DFT results

AsGaPt5 (P4/mmm), neutral hydrogen interstitial, 28-atom host supercell
functional: r²SCAN
largest atomic shift in the host crystal: 0.102 Å

Mo2Re2S7Se (Pm), neutral selenium interstitial, 24-atom host supercell
functional: r2SCAN+D3(BJ)
remark: doubtful: the result may have an error that comes from the set-up or the analysis
largest atomic shift in the host crystal: 1.224 Å

CsCl-type LaTl (Pm-3m), neutral B interstitial, 32-atom cell
functional: r²SCAN
largest atomic shift in the host crystal: 0.306 Å

CsF6HgRb (P3m1), neutral lithium interstitial, 27-atom host supercell
functional: r²SCAN
largest atomic shift in the host crystal: 0.267 Å

C5Ge2Si7 (Imm2), neutral silicon interstitial, 28-atom host supercell
functional: r²SCAN
largest atomic shift in the host crystal: 0.886 Å